Simulation summary

When ZrAg on 4H-SiC(000-1) is calculated with r2SCAN with HSE06 band edges (remark: this method failed its lab check), the Ec − EF at the interface is 2.19 eV and the EF − Ev at the interface is 0.95 eV.
We ran r2SCAN+rVV10 with HSE06 band edges on Pnma CoB(001) on Pnma GdGaO3(110) (remark: this method failed a lab check: a barrier's change between two metals on one substrate; 4f levels left out) and found that its Ec − EF at the interface is 2.92 eV and its EF − Ev at the interface is 2.90 eV.
We ran r2SCAN+rVV10 with HSE06 band edges on a P-6m2 MoP(10-10) contact to Pnma CaSc2O4(100), lattice match 4 (remark: this method failed a lab check: a barrier's change between two metals on one substrate) and found that its Ec − EF at the interface is 1.97 eV and its EF − Ev at the interface is 3.23 eV.
We ran r2SCAN with HSE06 band edges on TiN on AlGaN2(10-10) (remark: this method failed its lab check) and found that its Ec − EF at the interface is 1.09 eV and its EF − Ev at the interface is 3.09 eV.
When an I41/amd Zr9S2(110) contact to P63/mmc WSe2(0001) is calculated with r2SCAN+rVV10 with HSE06 band edges (remark: this method failed a lab check: a barrier's change between two metals on one substrate), the Ec − EF at the interface is 0.63 eV and the EF − Ev at the interface is 0.79 eV.
We ran r2SCAN+rVV10 with HSE06 band edges on Im-3m Fe(100) on Cmcm Sr3Sn2O7(100) (remark: this method failed a lab check: a barrier's change between two metals on one substrate) and found that its Ec − EF at the interface is 0.0573 eV and its EF − Ev at the interface is 4.07 eV.
When an I4/mcm TiSb2(112) contact to Pna21 MgSiN2(010) is calculated with r2SCAN+rVV10 with HSE06 band edges (remark: this method failed a lab check: a barrier's change between two metals on one substrate), the Ec − EF at the interface is 2.81 eV and the EF − Ev at the interface is 2.78 eV.
When the PtTe2 monolayer/Co(10-10) interface is calculated with r2SCAN+rVV10 with HSE06 band edges (remark: this method failed a lab check: a barrier's change between two contacts, against spectra), the Ec − EF at the interface is 0.928 eV and the EF − Ev at the interface is -0.277 eV.